Calculated properties

compound & symmetry & method & result \\
\hline
LiRh₃Fe₂O₈ & R3m & PBE+U & unit cell volume (hexagonal axes, 42 atoms) 467.0 Å³ \\
BaRhIrSn₂ & P4/nmm & MS-B86bl & unit cell volume (Z = 2) 232.1 Å³; volume per atom 23.21 Å³ \\
MgSnCl6 & R-3 & r²SCAN-L & unit cell volume (hexagonal axes, 24 atoms) 557.8 Å³ \\
W3MoS6Se2 & Imm2 & PBE+D3(BJ) & unit cell volume 432.8 Å³; number of formula units Z 2 \\